Calculated properties

* NiTa2S2O4 in Cm, No. 8: DFT-HSE06 volume of the unit cell 519.9 Å³, number of atoms in the cell 36